half-Heusler lithium zinc arsenide [No. 216], -3% isotropic strain within the (001) plane; GGA-PBEsol; density: 5.006 g/cm³; mean distance to the nearest neighbour: 2.514 Å; shortest distance from As to its first shell of neighbours: 2.514 Å; longest distance from As to its first shell of neighbours: 2.514 Å; strain normal to the (001) plane: 2.015 % [experiment: unstrained LiZnAs (zincblende, F-43m): density = 4.58 g/cm³]
SiTe [Fm-3m]; GGA-PBE; density: 5.29 g/cm³; energy above competing phases: 260 meV/atom; cohesive energy: 3.27 eV/atom; states at Fermi level: 0.147 per eV per atom